Simulation summary

Calculations on EuSc2Se4 (space group Pnma) with r2SCAN meta-GGA yield a unit cell volume (28 atoms) of 680.7 Å³. Calculations on NaCaHSiO4 (space group P21, no. 4) with MACE-MPA-0+D3(BJ) (machine-learned potential) yield a volume of the conventional unit cell of 187.5 Å³, a number of formula units Z of 2 and a volume per atom of 11.72 Å³. With optB86b-vdW, we obtain for La2O2(SO4) (space group C2/c, no. 15) a cell volume (36 atoms) of 491.8 Å³. Calculations on Ta3C2 (space group R-3c, no. 167) with r2SCAN meta-GGA yield a volume of the conventional unit cell (hexagonal axes) of 385.0 Å³ and a number of formula units Z of 6. Calculations on ScIn3O6 (space group Cm, no. 8) with MACE-MPA-0 (machine-learned potential) yield a volume of the conventional unit cell (20 atoms) of 267.1 Å³ and a volume per atom of 13.35 Å³. Calculations on ordered Ge3.5Si2.5C (space group R3m, no. 160) with GGA-PBEsol yield a cell volume V (hexagonal axes) of 778.4 Å³, a number of atoms in the cell of 42 and a volume per atom of 18.53 Å³. Calculations on Ba2ThS6 (space group P42/nmc, no. 137) with GGA-PBE yield a unit cell volume of 495.2 Å³ and a number of formula units Z of 2. With rSCAN, we obtain for Al2ScInN4 (space group P2/m) a conventional cell volume of 80.72 Å³ and a number of atoms in the cell of 8. Calculations on GeSe2 (space group Pa-3, no. 205) with HSE06 hybrid DFT yield a unit cell volume of 304.4 Å³ and a number of formula units Z of 4. With r2SCAN meta-GGA, we obtain for MgIn2N2F2 (space group F-43m, no. 216) a volume of the conventional unit cell of 812.6 Å³ and a number of formula units Z of 8. Calculations on Y4ScSi3 (space group I4/mcm, no. 140) with r2SCAN meta-GGA yield a volume of the conventional unit cell (32 atoms) of 752.0 Å³. Calculations on LiS8 (space group Cm, no. 8) with r2SCAN meta-GGA yield a conventional cell volume of 397.3 Å³ and a number of formula units Z of 2. Calculations on AgMo6Se8 (space group R-3, no. 148) with r2SCAN meta-GGA yield a cell volume V (hexagonal axes) of 945.0 Å³ and a number of formula units Z of 3. With r2SCAN meta-GGA, we obtain for Cu2NiSbS4 (space group I-42m) a cell volume V (16 atoms) of 307.8 Å³. Calculations on KCu2VS4 (space group Ama2, no. 40) with r2SCAN meta-GGA yield a unit cell volume of 708.8 Å³ and a number of atoms in the cell of 32. With HISS, we obtain for Ag2Te2Se (space group C2/m, no. 12) a conventional cell volume of 262.1 Å³ and a number of atoms in the cell of 10.